Crystal; Space group; Case; Functional; Remark; Result; observed
monoclinic Th2Na3KTe6; No. 12; -; r2SCAN+rVV10; -; ΔH_f -1.34 eV atom⁻¹; -
Sr2Zr3O8; C2/m; Al on Zr's site, site 2a at 0 0 0; r2SCAN with HSE06 band edges; further charges may be stable; spectral width of the emission at T = 300 K (e⁻ capture, initial q = 0) 0.76 eV; -
monoclinic CaRaCl4; No. 13; -; HSE06; -; computed band gap E_g 6.57 eV; -
TiCu2Al/N-terminated diamond(111) Schottky junction; -; -; r2SCAN with HSE06 band edges; this method failed its lab check; "electron injection barrier 3.27 eV; hole injection barrier 2.03 eV"; -
cubic AlCoIrTi; No. 216; constrained to the HfIrCoAl lattice; HSE06; without LO-TO splitting; highest Γ-point phonon frequency 268 1/cm; -
cubic Co4VHf; No. 216; -; r²SCAN; -; "Hf local moment -0.14 Bohr magnetons; V local moment 1.61 Bohr magnetons; Co local moment 1.53 Bohr magnetons"; -
ThAg5; F-43m; -; r²SCAN; -; "imaginary part of the interband dielectric function at 3 eV 7.9; imaginary part of the interband dielectric function at 5 eV 6.1"; -
BaCaTc2O8; P-3m1; -; r²SCAN; -; "NN Tc–O separation 1.75 Å; NN Ca–O separation 2.32 Å; NN Ba–O separation 2.78 Å"; -
monoclinic Pd6Fe; No. 12; -; r²SCAN; metallic, and in good metals electrons carry most of the heat; "K/G 3.03; longitudinal sound velocity v_L 4.87 km/s; v_t 2.33 km/s; mean sound speed 2.62 km/s; θ_D 319 K; minimum phonon thermal conductivity 0.89 W/(m·K)"; -
tetragonal RuCo3Hf4; No. 139; -; r²SCAN; -; "Hf local moment -0.14 Bohr magnetons; Ru local moment 0.22 Bohr magnetons"; -
tetragonal Cu2PdMn; No. 123; -; r²SCAN; -; "resistivity–mean free path product along the worst axis 17.5 ×10⁻¹⁶ Ω m²; spin polarization P of the electric current 41 %"; -
AlP(100)/ZnSnP2(100), lattice match 3; -; -; r2SCAN+rVV10; -; "interface separation work (W_sep) 2.53 J/m²; distance between the closest film and substrate atoms 2.37 Å; interface dipole Δ 1.01 eV"; -
rhombohedral Al2InB2As5; No. 160; under +2.25% shear between [11-20] and [0001]; PBEsol; -; "energy relative to the unstrained structure 1.132 meV per atom; shear stress τ 0.804 GPa"; -
CaCuAgIn; F-43m; -; r²SCAN; -; "In 5p orbital occupancy per atom 3.1; occupied In 5p band centre relative to E_F -2.23 eV"; -
rhombohedral MgTe (magnesium telluride); No. 166; 600 K; r2SCAN+rVV10; -; "wavenumber below which modes carry 50% of the heat in a polycrystal with 100 nm grains 42 1/cm; wavenumber below which modes carry 90% of the heat in a polycrystal with 100 nm grains 82 1/cm"; -
Ni5SnTe2; I4/mmm; -; HSE06; -; computed band gap E_g 0.00 eV; -
orthorhombic Hf3CAs; No. 63; -; r²SCAN; -; "5d-projected local density of states at the Fermi level per eV per hafnium atom 0.51; 2p-projected local density of states at the Fermi level per eV per carbon atom 0.071; 4s-projected local density of states at the Fermi level per eV per arsenic atom 0.008; 4p-projected local density of states at the Fermi level per eV per arsenic atom 0.065"; -
La5Si3 on Si(111), with segregated Ga; -; -; r²SCAN; -; interface energy -0.15 J/m²; -
SrAgGa2Al; I-4m2; -; r²SCAN; -; "bare Drude plasma energy 5.30 eV; minimum unscreened ħω_p over polarizations 5.11 eV; lowest bulk plasmon energy 12.86 eV; percentage of solar radiation absorbed by an opaque slab 43 %; visible light transmission (VLT) through a 10 nm film 21 %; spectral extent of optical hyperbolicity 0.00 eV"; -
cubic Mg2SiO4 (magnesium orthosilicate); No. 227; -; revTPSS; -; ΔH_f -2.83 eV atom⁻¹; formation enthalpy -2127 kJ/mol (ringwoodite, 298 K)
monoclinic HfSe3 (hafnium triselenide); No. 11; hafnium-site lutetium (Lu_Hf), 1 out of 8; r2SCAN+D3(BJ); doubtful; atomic volume change ΔΩ/Ω_0 0.903 %; -
tetragonal Pd6CrSc; No. 123; -; r²SCAN; -; "rigidity modulus 57.6 GPa; modulus of elasticity 154 GPa; Poisson's ratio (μ) 0.34; density ρ 10 g/cc; bulk modulus −V(∂P/∂V) 161 GPa; universal elastic anisotropy (A_U) 1.6"; -
Lu3Be2Si4; C2/m; -; r²SCAN; -; "5d-projected local density of states at the Fermi level per eV per lutetium atom 0.44; 4f-projected local density of states at the Fermi level per eV per lutetium atom 0.003; 3p-projected local density of states at the Fermi level per eV per silicon atom 0.089"; -
orthorhombic SnGa2AuBa; No. 44; -; r²SCAN; -; "zz component of the Ba electric-field-gradient tensor in its principal axis system 5.61 ×10²¹ V/m²; barium electric field gradient (EFG) asymmetry parameter 0.27; magnitude of C_Q(Ba) 32.0 MHz; max. NQR freq. (Ba) 16.2 MHz; zz component of the Sn electric-field-gradient tensor in its principal axis system -12.2 ×10²¹ V/m²; tin electric field gradient (EFG) asymmetry parameter 0.20"; -